Q: What does LDA give for Al₂Pd₃ (I4/mmm, #139)?
A: The volume of the unit cell (Z = 2) is 137.7 Å³.

Task: estimate the GGA-PBEsol result for Ge (C2/m, #12).
Answer: volume of the unit cell (2 atoms) 36.86 Å³ and volume per atom 18.43 Å³

Q: What does r²SCAN give for V₃Nb₃C₂N₄ (P3m1, #156)?
A: The volume of the unit cell is 119.0 Å³ and the number of formula units Z is 1.

Q: What does GGA-PBE give for Ge5Si9 (Cm)?
A: The volume of the unit cell (28 atoms) is 605.4 Å³.

Q: What does r²SCAN give for CsCl-type PdMg (Pm3̄m, #221)?
A: The volume of the unit cell is 31.39 Å³ and the number of formula units Z is 1.

Task: estimate the r²SCAN result for YAgSe₂ (P2₁2₁2₁, #19).
Answer: volume of the unit cell 398.9 Å³ and number of formula units Z 4

Task: estimate the LAK result for CaPd2Si2 (I4/mmm).
Answer: volume of the unit cell (10 atoms) 178.6 Å³ and volume per atom 17.86 Å³

Task: estimate the r²SCAN result for Cu₇Ni₃Ge₂ (P3̄m1, #164).
Answer: volume of the unit cell (Z = 1) 139.9 Å³

Q: What does LAK give for Zr₂CSb (R3̄m, #166)?
A: The volume of the unit cell (hexagonal axes) is 225.9 Å³ and the number of formula units Z is 3.

Task: estimate the GGA-PBEsol result for SnWS₂Te₂ (Imm2, #44).
Answer: volume of the unit cell (24 atoms) 662.3 Å³

Q: What does MACE-MPA-0 (machine-learned potential) give for AgCuSn2 (P-3m1)?
A: The volume of the unit cell is 86.97 Å³ and the number of formula units Z is 1.

Task: estimate the r²SCAN+rVV10 result for NbSbO₄ (Pna2₁, #33).
Answer: volume of the unit cell (Z = 4) 320.6 Å³

Q: What does GGA-PBE give for Mo₃Hf₂Ge₄ (P2₁/c, #14)?
A: The volume of the unit cell (Z = 2) is 300.2 Å³.

Q: What does HSE give for LiLa2RuO6 (C2/m)?
A: The volume of the unit cell (Z = 2) is 241.2 Å³ and the volume per atom is 12.06 Å³.

Task: estimate the PBE0 result for SnPb₄S₂Se₃ (R3̄m, #166).
Answer: volume of the unit cell (hexagonal axes, 30 atoms) 835.6 Å³

Q: What does HSE06+D3 give for rock-salt CoO (Fm-3m)?
A: The volume of the unit cell (8 atoms) is 77.12 Å³.

Task: estimate the rVV10 result for SnHfS₃Se (Pm, #6).
Answer: volume of the unit cell (Z = 1) 145.9 Å³ and volume per atom 24.32 Å³

Task: estimate the SevenNet-l3i5 (machine-learned potential) result for Al₂Ga₂AsP₃ (Fmm2, #42).
Answer: volume of the unit cell 685.8 Å³ and number of formula units Z 4

Q: What does r²SCAN give for NbMnRuRh (F-43m)?
A: The volume of the unit cell (16 atoms) is 239.0 Å³ and the volume per atom is 14.94 Å³.

Task: estimate the EAM (force field) result for Co₂Ti (P6₃/mmc, #194).
Answer: volume of the unit cell (Z = 4) 157.1 Å³

Task: estimate the r²SCAN+U result for V₃SrO₈ (C2/c, #15).
Answer: volume of the unit cell 672.5 Å³, number of formula units Z 4 and volume per atom 14.01 Å³

Q: What does r²SCAN give for TiP₂OS₆ (Fdd2, #43)?
A: The volume of the unit cell is 2390 Å³, the number of atoms in the cell is 80 and the volume per atom is 29.88 Å³.

Task: estimate the HSE result for Zn₂GeTe₄ (I4̄, #82).
Answer: volume of the unit cell (14 atoms) 426.2 Å³ and volume per atom 30.45 Å³

Task: estimate the MS2 result for KAs₄O₆Br (P6/mmm, #191).
Answer: volume of the unit cell (12 atoms) 218.9 Å³

Q: What does PET-OMAD-S (machine-learned potential) give for PtCaP (P6₃/mmc, #194)?
A: The volume of the unit cell (Z = 2) is 117.1 Å³.

Task: estimate the r²SCAN result for Sn₈Co₄Mg₄CaSr₂Ba (I4/mmm, #139).
Answer: volume of the unit cell 961.5 Å³, number of formula units Z 2 and volume per atom 24.04 Å³

Task: estimate the PET-MAD-S 1.6 (machine-learned potential) result for Ta₄SiSe₈ (F4̄3m, #216).
Answer: volume of the unit cell (Z = 4) 1122 Å³

Task: estimate the r²SCAN+U result for Co2O3 (Pbcn).
Answer: volume of the unit cell 164.4 Å³ and number of formula units Z 4

Task: estimate the optB86b-vdW result for ZnIn2Se3S (Amm2).
Answer: volume of the unit cell (14 atoms) 376.0 Å³

Task: estimate the LDA result for Sc3SnO (Pm-3m).
Answer: volume of the unit cell 81.72 Å³ and number of formula units Z 1

Q: What does GGA-PBE give for ordered InP₀.₅As₀.₅ (R3m, #160)?
A: The volume of the unit cell (hexagonal axes, 24 atoms) is 671.8 Å³ and the volume per atom is 27.99 Å³.

Task: estimate the r²SCAN result for IrSrO₃ (Cmcm, #63).
Answer: volume of the unit cell (Z = 4) 245.8 Å³ and volume per atom 12.29 Å³